Formula & Symmetry & Theory & Energy separation ΔE to the next valence band [eV] \\
\hline
monoclinic Ca₂LaTaO₆ & C2/m & r2SCAN & 0.11 \\
FrK5Br6 & C2/m & r²SCAN+rVV10 & 0.00 \\
rhombohedral Rb₂CdGeBr₆ & R-3 & r²SCAN+rVV10 & 0.98 \\
orthorhombic C₄H₁₁ClSi & Pna2₁ & r²SCAN+rVV10 & 0.00 \\
tetragonal Ba₃Lu₂O₅F₂ & I4/mmm & r2SCAN & 0.00 \\
monoclinic lead titanium oxide (PbTiO₃) & P2/c & r2SCAN & 0.88 \\
rhombohedral HgCd₄F₁₀ & R-3m & r2SCAN & 0.00 \\
monoclinic PbThTe₃ & P2₁/m & r²SCAN+rVV10 & 0.59 \\